compound; symmetry; system; theory; near-Fermi-level density of states (DOS, window half-width ≈ 0.2 eV) [states/eV per atom]
(010)-oriented TaWSi surface; No. 46; slab thickness = 12.0 Å; r²SCAN; 0.638